First-principles data

r2SCAN+rVV10 predicts that La5Bi4Te [#71] has an absorptive part of the interband relative permittivity at 3 eV of 11 and an absorptive part of the interband relative permittivity at 5 eV of 10.
r2SCAN meta-GGA gives the (100) surface of PbSi2O5 [Pnma] an E_surf of 0.26 J/m^2.